DFT results

| Crystal | Symmetry | Theory | Mean Bader basin volume (Mg) [Å³] | Mean Bader basin volume (Ag) [Å³] | Mean Bader basin volume (Ga) [Å³] |
|---|---|---|---|---|---|
| Ga2Ag3Mg4 | C2/m | r²SCAN | 6.5 | 27.2 | 27.5 |